Simulation summary

[HSEsol] CrFe3Sb4 (P-3m1, trigonal) (remark: other calculations of this phase find no net moment): net magnetic moment = 11.28 μB/formula unit
[DFT (r2SCAN)] Ce4Ge6Mg7 (C2/m, monoclinic): net magnetic moment = 5.50 μB/formula unit
[DFT-LDA] Co3Ni3Pt2 (P-4m2, tetragonal) (remark: another spin order may be lower): net magnetic moment = 7.13 μB/formula unit
[DFT (r2SCAN)] CsZn4Sb3 (R-3c): net magnetic moment = 0.00 μB/formula unit
[hybrid DFT (HSE06)] CaLiNaSiTe4 (P21/m, monoclinic): net magnetic moment = 0.00 μB/formula unit
[DFT (r2SCAN)] Cu4MgP2 (R-3m, rhombohedral): net magnetic moment = 0.00 μB/formula unit
[DFT (r2SCAN)] Cr3S8V (P63/mmc, hexagonal): net magnetic moment = 0.00 μB/formula unit
[DFT (PBEsol)] La6NaPb (P4/mmm, tetragonal): net magnetic moment = 0.00 μB/formula unit
[DFT (r2SCAN)] EuSe (Fm-3m, cubic): net magnetic moment = 6.99 μB/formula unit
[DFT (r2SCAN)] As4Cs4TiZr (I-4, tetragonal): net magnetic moment = 0.00 μB/formula unit
[DFT (r2SCAN)] GeLi2O8V2 (P-4, tetragonal): net magnetic moment = 0.00 μB/formula unit
[r2SCAN+U] double perovskite Ba2MgMoO6: net magnetic moment = 0.00 μB/formula unit
[r2SCAN+rVV10] CuRhTe2 (P-3m1, trigonal): net magnetic moment = 0.00 μB/formula unit
[SOGGA] Mn6BSi2 (P-62m): net magnetic moment = 7.19 μB/formula unit
[r2SCAN+rVV10] MnGa3(NO2)4(NO3)16 (P1) (remark: the magnetic order is undecided): net magnetic moment = 4.0 μB/formula unit
[DFT (r2SCAN)] Al2Mn (P6/mmm, hexagonal) (remark: not the ground state): net magnetic moment = 3.11 μB/formula unit